First-principles data

Calculations on HfSiO in #129 with PBEsol yield a lowest optical phonon at the zone centre (negative if imaginary) of 107.6 cm⁻¹, a mean linear thermal expansion coefficient at 300 K of 11.33 10⁻⁶/K, a thermal expansion coefficient across the c axis at 300 K of 13.76 10⁻⁶/K, a thermal expansion coefficient along the c axis at 300 K of 6.473 10⁻⁶/K, a mean Grüneisen parameter at 300 K of 2.344 and a heat capacity at constant pressure at 300 K of 64.62 J/(mol K).
With PBE, we obtain for CsCl-type RhIn in #221 a mean linear thermal expansion coefficient at 300 K of 13.06 10⁻⁶/K, a mean Grüneisen parameter at 300 K of 2.481, a heat capacity at constant pressure at 300 K of 50.36 J/(mol K) and an entropy at 298.15 K of 77.92 J/(mol K).
With PBEsol, we obtain for Heusler LiPd2Ge a lowest optical phonon at the zone centre (negative if imaginary) of 130.4 cm⁻¹, a mean linear thermal expansion coefficient at 300 K of 15.14 10⁻⁶/K, a mean Grüneisen parameter at 300 K of 2.281, a heat capacity at constant pressure at 300 K of 94.76 J/(mol K) and an entropy at 298.15 K of 132.64 J/(mol K).
Calculations on Yb3AuHg2Cd3 in #189 with PBEsol, quasi-harmonic to first order, at constant pressure, with the electrons' part, if any yield a heat capacity at constant pressure at 300 K by PBEsol of 235.8 J/(mol K).
With PBEsol, quasi-harmonic to first order, at constant pressure, we obtain for Zr3Ir3BeP2 in P-62m a heat capacity at constant pressure at 300 K by PBEsol of 205.2 J/(mol K).
Calculations on Mg5N2TeCl2 in #139 with r2SCAN+rVV10, harmonic, at constant volume yield a harmonic heat capacity at 298 K by r2SCAN of 212 J/(mol K).
Calculations on MgSiO3 ilmenite (P = 6 GPa) with PET-OMAD-S (machine-learned potential) yield an entropy at 298.15 K of 52.40 J/(mol K). As measured, MgSiO3 (akimotoite, R-3) at ambient pressure has a standard entropy of 54.013 J/(mol K) (298 K).
With PBEsol, we obtain for B2 NiBe a mean linear thermal expansion coefficient at 300 K of 9.895 10⁻⁶/K, a mean Grüneisen parameter at 300 K of 1.544, a heat capacity at constant pressure at 300 K of 39.90 J/(mol K) and an entropy at 298.15 K of 36.24 J/(mol K).